Computed values

| Crystal | Symmetry | Method | Result |
|---|---|---|---|
| InHfSc2 | P2_1/m | r2SCAN | unit cell volume 181.1 Å³; number of atoms in the cell 8 |
| CaCoZn | Cm | r2SCAN | volume of the conventional unit cell (12 atoms) 225.6 Å³ |
| BiYRa2O6 | Fm-3m | r2SCAN | conventional cell volume (Z = 4) 656.0 Å³; volume per atom 16.40 Å³ |
| FePt3Ni3 | R3m | PET-OMat-S (machine-learned potential) | unit cell volume (hexagonal axes) 279.8 Å³; number of atoms in the cell 21 |
| Ag2Ca | P6/mmm | PET-OMat-S (machine-learned potential) | unit-cell volume 72.01 Å³; number of atoms in the cell 3 |
| In3GaN3As | P3m1 | r2SCAN | cell volume (8 atoms) 136.7 Å³; volume per atom 17.09 Å³ |
| BiZnCaH | P3m1 | PET-MAD-S 1.6+D3(BJ) (machine-learned potential) | cell volume 80.27 Å³; number of atoms in the cell 4; volume per atom 20.07 Å³ |
| ordered V2Mo0.5W0.5Ni | Cmmm | HSE06 | volume of the unit cell 208.6 Å³; number of atoms in the cell 16 |